When CuGaTe4Cl4 [P21/c] is calculated with r2SCAN+rVV10, the hole effective mass along b is 0.24 m0.
We ran r2SCAN on MnCoNiGa [F-43m, #216] and found that its ΔH_f is -0.4 eV/atom.
We ran PBEsol on Ag2VPO6 [C2/m, #12] (at p = 8 GPa) (remark: without LO-TO splitting) and found that its ω_max(Γ) is 1072 cm⁻¹.
When HfTi4Se8 [R-3m, #166] is calculated with r2SCAN, the Hf 5d electron count per atom (filled states) is 2.9, the Ti 3d electron count per atom (filled states) is 2.8, the Ti 3d-band center vs. E_F (occupied states) is -2.74 eV, the Se 4p electron count per atom (filled states) is 4.6 and the Se 4p-band center vs. E_F (occupied states) is -3.74 eV.